Calculated properties

r2SCAN+rVV10 predicts that UI2F (space group R3m) has a single-layer electron affinity of 3.74 eV, a monolayer total magnetic moment of 3 μB per formula unit, a layer thickness z_max − z_min from atomic coordinates of 4.40 angstrom, a bulk interlayer spacing of 7.82 angstrom and a minimum interatomic separation between neighbouring layers of 4.21 angstrom.
r2SCAN with spin–orbit coupling gives SrPt4P6 (space group C2/c) (remark: The undoped crystal's own electrons and holes change the coefficient by 10 μV/K or more up to 10¹⁸ per cm³ at 600 K and up to 10¹⁹ at 900 K, and the second set's often at heavier doping and lower temperature too. Those values, of which some even have their sign reversed, hang on the gap, and on giving electrons and holes the same relaxation time. r2SCAN usually makes a gap too narrow. HSE06 gives these bands a gap of 0.84 eV) a Seebeck coefficient S (undoped, DOS scattering, 300 K) of -793 uV/K, a Seebeck coefficient S (undoped, DOS scattering, 600 K) of -442 uV/K and a Seebeck coefficient S (undoped, DOS scattering, 900 K) of -308 uV/K.
r²SCAN gives orthorhombic BBaBiO4 (space group Pnma, no. 62) a magnitude of e²qQ/h at the Bi site of 992 MHz, a highest zero-field quadrupole resonance frequency of the Bi nuclei of 164 MHz, an electric field gradient (EFG) Vzz at boron nuclei of 3.09 ×10²¹ V/m², a (Vxx − Vyy)/Vzz at the B site of 0.12, a magnitude of e²qQ/h at the B site of 3.03 MHz and a highest zero-field quadrupole resonance frequency of the B nuclei of 1.52 MHz.
r²SCAN predicts that tetragonal As16B2Be3Ga8GeSi2 (space group P-4, no. 81) has a cell volume per atom of 20 A^3/atom.